r2SCAN gives PrRu2Ge2 in I4/mmm (remark: 4f moments left out) a magnetic moment of 0.00 Bohr magnetons per atom.

HSE06 + SOC gives mobile holes (h⁺) in CsTh$_{2}$(PO$_{4}$)$_{3}$ in C2/c a thermoelectric power at 600 K and a carrier density of 1e+18 cm⁻³ of 739 μV K⁻¹, a thermoelectric power at 600 K and a carrier density of 1e+19 cm⁻³ of 541 μV K⁻¹, a thermoelectric power at 600 K and a carrier density of 1e+20 cm⁻³ of 343 μV K⁻¹ and a thermoelectric power at 600 K and a carrier density of 1e+21 cm⁻³ of 151 μV K⁻¹.

r2SCAN gives La$_{2}$Pt$_{4}$Sb$_{3}$As in P$\bar{4}$m2 an occupation n_5d per La atom of 2.1, a centroid of the occupied La 5d PDOS (E$_{F}$ = 0) of -2.80 eV, an occupation n_4f per La atom of 0.2, a centroid of the occupied La 4f PDOS (E$_{F}$ = 0) of -1.90 eV, an occupation n_5d per Pt atom of 9.0 and a centroid of the occupied Pt 5d PDOS (E$_{F}$ = 0) of -3.81 eV.

r2SCAN gives scheelite-type HfSiO$_{4}$ in I4$_{1}$/a a K$_{0}$ of 257 GPa.

r2SCAN gives MnPaSe$_{3}$ in Cmcm an E$_{hull}$ of 0.0 meV per atom, an E$_{coh}$ per atom of 4.80 eV per atom, a mass density of 7.50 g cm⁻³ and a formation energy with SOC of -1.362 eV per atom.

r2SCAN gives Ni$_{3}$Ag$_{2}$CuSn$_{2}$ in Pm a mass density of 9.722 g cm⁻³, an avg. NN distance r$_{NN}$ of 2.610 angstrom, a unit-cell parameter a of 5.420 angstrom, a b-axis lattice constant of 4.415 angstrom, a unit cell dimension c of 5.569 angstrom and a lattice angle β of the conventional cell of 117.4 degrees.

r2SCAN gives Cr3CoP4 in Pm a K$_{0}$ of 97 GPa.

r2SCAN gives Ca$_{2}$NdBiO$_{6}$ in R3 (remark: 4f levels left out) an E$_{hull}$ of 25 meV per atom, a mass density of 5.88 g cm⁻³ and a formation energy with SOC of -2.546 eV per atom.

r2SCAN predicts that tetragonal Mg$_{2}$CoH$_{5}$ has an E$_{hull}$ of 0.0 meV per atom, an E$_{coh}$ per atom of 2.78 eV per atom and a mass density of 2.93 g cm⁻³. Experimentally, it has a density of 2.882 g/cm³.

OFR2 gives a Nb-for-Ta substitution in Ti$_{3}$TaRu$_{2}$ in P4/mmm (1 out of 4) a N(E) within ~0.4 eV of E$_{F}$ of 0.650 states/eV per atom.

r2SCAN+rVV10 shifted to the HSE06 gap predicts that LaHoH2I4 in P-6m2 has a n$_{⊥c}$ (λ = 589 nm) of 2.36 and a refractive index for 589 nm light polarised parallel to the c-axis of 2.33.

r2SCAN+rVV10 predicts that BiAl2Se4 in P4/nnc has a vibrational free energy F$_{vib}$ at T = 50 K of 33 meV per atom, a vibrational free energy F$_{vib}$ at T = 100 K of 28 meV per atom, a vibrational free energy F$_{vib}$ at T = 200 K of 6 meV per atom, a vibrational free energy F$_{vib}$ at T = 298 K of -25 meV per atom, a vibrational free energy F$_{vib}$ at T = 600 K of -165 meV per atom and a vibrational free energy F$_{vib}$ at T = 1000 K of -408 meV per atom.

r2SCAN+U predicts that Fr$_{2}$RbNiF$_{6}$ in I4/mmm has a volume per atom of 19.4 Å³/atom.

r2SCAN predicts that Cu$_{4}$Pd$_{12}$S$_{7}$ in I$\bar{4}$3m has a magnetic moment of 0.00 Bohr magnetons per atom.

r2SCAN gives La$_{8}$PdAu$_{2}$ in C2/m a bulk resistivity times mean free path along the axis where the product is largest of 31.6 ×10⁻¹⁶ Ω m².

r2SCAN + SOC predicts that CoPd9Zn2 in P4/mmm has an orbital moment of Co for c-axis magnetisation of 0.086 μB.